Calculated properties

Ag2TiTe3 [C2/m] / r²SCAN+rVV10 / field gradient Vzz (Ti): -3.17 ×10²¹ V/m² / field gradient's asymmetry (Ti): 0.17 / quadrupole coupling size (Ti): 18.9 MHz / highest NQR line (Ti): 4.04 MHz
Hf3Zr3FeTe2 [P-62m] / DFT-r2SCAN / field gradient Vzz (Hf): -14.0 ×10²¹ V/m² / field gradient's asymmetry (Hf): 0.47 / quadrupole coupling size (Hf): 1138 MHz / highest NQR line (Hf): 238 MHz / field gradient Vzz (Zr): -8.51 ×10²¹ V/m² / field gradient's asymmetry (Zr): 0.73
Cr2NiRu [P4/mmm] / DFT-r2SCAN / field gradient Vzz (Cr): -0.60 ×10²¹ V/m² / field gradient's asymmetry (Cr): 0.20 / quadrupole coupling size (Cr): 2.18 MHz / highest NQR line (Cr): 1.10 MHz / field gradient Vzz (Ni): 0.69 ×10²¹ V/m² / field gradient's asymmetry (Ni): 0.00
Ti2In [I4/mmm] / DFT-r2SCAN / field gradient Vzz (Ti): 1.69 ×10²¹ V/m² / field gradient's asymmetry (Ti): 0.35 / quadrupole coupling size (Ti): 10.1 MHz / highest NQR line (Ti): 2.14 MHz / field gradient Vzz (In): -7.80 ×10²¹ V/m² / field gradient's asymmetry (In): 0.35
(NH3)2·H2O [P21/c] / r²SCAN+rVV10 / field gradient Vzz (O): -10.7 ×10²¹ V/m² / field gradient's asymmetry (O): 0.96 / quadrupole coupling size (O): 6.61 MHz / highest NQR line (O): 1.76 MHz
Y3Ni2Sn4 [C2/m] / DFT-r2SCAN / field gradient Vzz (Ni): 1.92 ×10²¹ V/m² / field gradient's asymmetry (Ni): 0.69 / quadrupole coupling size (Ni): 7.51 MHz / highest NQR line (Ni): 4.05 MHz
Lu3C2H [Immm] / DFT-r2SCAN / field gradient Vzz (C): -0.67 ×10²¹ V/m² / field gradient's asymmetry (C): 0.74 / field gradient Vzz (H): 0.16 ×10²¹ V/m² / field gradient's asymmetry (H): 0.20 / quadrupole coupling size (H): 0.011 MHz / highest NQR line (H): 0.009 MHz
Sr2ScUO6 [P21/c] / r²SCAN+U / field gradient Vzz (Sr): -4.80 ×10²¹ V/m² / field gradient's asymmetry (Sr): 0.28 / quadrupole coupling size (Sr): 35.4 MHz / highest NQR line (Sr): 5.86 MHz / field gradient Vzz (Sc): 0.50 ×10²¹ V/m² / field gradient's asymmetry (Sc): 0.36
V5ZnAl4 [P4/mmm] / DFT-r2SCAN / field gradient Vzz (Zn): -5.69 ×10²¹ V/m² / field gradient's asymmetry (Zn): 0.00 / quadrupole coupling size (Zn): 16.8 MHz / highest NQR line (Zn): 5.03 MHz
barium hexahydroxocuprate(II) [P21/c] / r²SCAN+U / field gradient Vzz (Ba): -5.44 ×10²¹ V/m² / field gradient's asymmetry (Ba): 0.90 / quadrupole coupling size (Ba): 31.0 MHz / highest NQR line (Ba): 17.5 MHz / field gradient Vzz (Cu): -10.4 ×10²¹ V/m² / field gradient's asymmetry (Cu): 0.05
YFeGa2 [Cmmm] / DFT-r2SCAN / field gradient Vzz (Y): 3.56 ×10²¹ V/m² / field gradient's asymmetry (Y): 0.19 / field gradient Vzz (Fe): 1.67 ×10²¹ V/m² / field gradient's asymmetry (Fe): 0.68
KAgAl2Cl8 [R-3] / r²SCAN+rVV10 / field gradient Vzz (Al): -0.035 ×10²¹ V/m² / field gradient's asymmetry (Al): 0.00 / quadrupole coupling size (Al): 0.124 MHz / highest NQR line (Al): 0.037 MHz
Li7SbAs4 [C2/c] / DFT-r2SCAN / field gradient Vzz (Sb): 0.82 ×10²¹ V/m² / field gradient's asymmetry (Sb): 0.19 / quadrupole coupling size (Sb): 10.8 MHz / highest NQR line (Sb): 3.22 MHz
MoPt6Al [P4/mmm] / DFT-r2SCAN / field gradient Vzz (Mo): -1.18 ×10²¹ V/m² / field gradient's asymmetry (Mo): 0.00 / quadrupole coupling size (Mo): 0.630 MHz / highest NQR line (Mo): 0.189 MHz / field gradient Vzz (Al): -0.05 ×10²¹ V/m² / field gradient's asymmetry (Al): 0.00
Na3AlP3O9N [P213] / DFT-r2SCAN / field gradient Vzz (Al): -0.087 ×10²¹ V/m² / field gradient's asymmetry (Al): 0.00 / quadrupole coupling size (Al): 0.310 MHz / highest NQR line (Al): 0.093 MHz / field gradient Vzz (P): 4.20 ×10²¹ V/m² / field gradient's asymmetry (P): 0.66
MnZn15 [P-6m2] / DFT-r2SCAN / field gradient Vzz (Mn): -0.07 ×10²¹ V/m² / field gradient's asymmetry (Mn): 0.00 / quadrupole coupling size (Mn): 0.584 MHz / highest NQR line (Mn): 0.175 MHz
BaAg2In [P63/mmc] / DFT-r2SCAN / field gradient Vzz (In): 8.90 ×10²¹ V/m² / field gradient's asymmetry (In): 0.00 / quadrupole coupling size (In): 166 MHz / highest NQR line (In): 27.7 MHz
Ti2AgAl3 [R-3m] / DFT-r2SCAN / field gradient Vzz (Ti): -0.67 ×10²¹ V/m² / field gradient's asymmetry (Ti): 0.00 / quadrupole coupling size (Ti): 4.00 MHz / highest NQR line (Ti): 0.858 MHz / field gradient Vzz (Ag): 2.13 ×10²¹ V/m² / field gradient's asymmetry (Ag): 0.00
Ba2Rh3Ir2B4 [Fmmm] / DFT-r2SCAN / field gradient Vzz (Ba): -19.9 ×10²¹ V/m² / field gradient's asymmetry (Ba): 0.90 / quadrupole coupling size (Ba): 113 MHz / highest NQR line (Ba): 63.9 MHz / field gradient Vzz (B): 0.76 ×10²¹ V/m² / field gradient's asymmetry (B): 0.44
Mg2Ag2Au [C2/m] / DFT-r2SCAN / field gradient Vzz (Mg): 0.55 ×10²¹ V/m² / field gradient's asymmetry (Mg): 0.14 / quadrupole coupling size (Mg): 2.66 MHz / highest NQR line (Mg): 0.795 MHz / field gradient Vzz (Ag): -2.70 ×10²¹ V/m² / field gradient's asymmetry (Ag): 0.09
Fe(N2H4)(PO4) [Pccn] / DFT-r2SCAN / field gradient Vzz (Fe): 3.01 ×10²¹ V/m² / field gradient's asymmetry (Fe): 0.54 / field gradient Vzz (P): -0.25 ×10²¹ V/m² / field gradient's asymmetry (P): 0.35 / field gradient Vzz (N): 8.91 ×10²¹ V/m² / field gradient's asymmetry (N): 0.86
TiVMo4 [P4/mmm] / DFT-r2SCAN / field gradient Vzz (Ti): 0.32 ×10²¹ V/m² / field gradient's asymmetry (Ti): 0.00 / quadrupole coupling size (Ti): 1.90 MHz / highest NQR line (Ti): 0.407 MHz / field gradient Vzz (V): -0.72 ×10²¹ V/m² / field gradient's asymmetry (V): 0.00
NaCu2PSe4 [I-42m] / DFT-r2SCAN / field gradient Vzz (Na): 1.09 ×10²¹ V/m² / field gradient's asymmetry (Na): 0.00 / quadrupole coupling size (Na): 2.75 MHz / highest NQR line (Na): 1.37 MHz / field gradient Vzz (Cu): 1.15 ×10²¹ V/m² / field gradient's asymmetry (Cu): 0.00
Cu3MnSe2S2 [Cmm2] / DFT-r2SCAN / field gradient Vzz (S): 2.74 ×10²¹ V/m² / field gradient's asymmetry (S): 0.02 / quadrupole coupling size (S): 4.60 MHz / highest NQR line (S): 2.30 MHz
Tl2PdCl4 [P4/mmm] / r²SCAN+rVV10 / field gradient Vzz (Tl): 3.41 ×10²¹ V/m² / field gradient's asymmetry (Tl): 0.96 / field gradient Vzz (Cl): 16.1 ×10²¹ V/m² / field gradient's asymmetry (Cl): 0.10 / quadrupole coupling size (Cl): 31.7 MHz / highest NQR line (Cl): 15.9 MHz
ZrCu7Ga5 [Imm2] / DFT-r2SCAN / field gradient Vzz (Zr): -1.25 ×10²¹ V/m² / field gradient's asymmetry (Zr): 0.36 / quadrupole coupling size (Zr): 5.33 MHz / highest NQR line (Zr): 1.56 MHz
K8O3I2 [C2/m] / r²SCAN+rVV10 / field gradient Vzz (I): -3.01 ×10²¹ V/m² / field gradient's asymmetry (I): 0.31 / quadrupole coupling size (I): 50.1 MHz / highest NQR line (I): 14.8 MHz
CaSc2Pd4Zn [R-3m] / DFT-r2SCAN / field gradient Vzz (Ca): -0.18 ×10²¹ V/m² / field gradient's asymmetry (Ca): 0.00 / quadrupole coupling size (Ca): 0.182 MHz / highest NQR line (Ca): 0.039 MHz / field gradient Vzz (Sc): 2.58 ×10²¹ V/m² / field gradient's asymmetry (Sc): 0.00
La2CdIn5 [I4/mmm] / DFT-r2SCAN / field gradient Vzz (La): 0.31 ×10²¹ V/m² / field gradient's asymmetry (La): 0.98 / quadrupole coupling size (La): 1.57 MHz / highest NQR line (La): 0.302 MHz / field gradient Vzz (Cd): 4.31 ×10²¹ V/m² / field gradient's asymmetry (Cd): 0.00
La5Co2Cu5 [C2/m] / DFT-r2SCAN / field gradient Vzz (Co): -2.40 ×10²¹ V/m² / field gradient's asymmetry (Co): 0.96 / quadrupole coupling size (Co): 24.4 MHz / highest NQR line (Co): 4.71 MHz
Y4PdAl3 [P4/mmm] / DFT-r2SCAN / field gradient Vzz (Pd): -3.52 ×10²¹ V/m² / field gradient's asymmetry (Pd): 0.00 / quadrupole coupling size (Pd): 56.2 MHz / highest NQR line (Pd): 16.9 MHz
Y3Ni2Zn9 [Immm] / DFT-r2SCAN / field gradient Vzz (Ni): -2.19 ×10²¹ V/m² / field gradient's asymmetry (Ni): 0.86 / quadrupole coupling size (Ni): 8.56 MHz / highest NQR line (Ni): 4.79 MHz